r2SCAN meta-GGA run on Sr2GaCmO5 (Fmmm, No. 69) finished: net magnetisation = 0.00 μB per formula unit
r2SCAN+rVV10 with HSE06 band edges run on Co2B (101)/CaS (100) (remark: this method failed a lab check: a barrier's change between two metals on one substrate) finished: electron injection barrier = 1.23 eV, hole injection barrier = 2.16 eV
r2SCAN meta-GGA run on MgAg2Zn (P4/mmm) finished: ρλ figure of merit along the worst transport axis = 9.35 ×10⁻¹⁶ Ω m²
r2SCAN meta-GGA run on Sc6SbSe5 (C2/m, No. 12) finished: average volume per atom = 21.2 Å³/atom